formula	theory	remark	Schottky barrier height for electrons [eV]	Schottky barrier height for holes [eV]
palladium contact to AlGaSb2(110)	r²SCAN with HSE06 band edges	this method failed a lab check: a barrier's change between two contacts on one III–V crystal; this method failed a lab check: a barrier's change between two nitrides or other such compounds on Si or Ge	0.47	0.38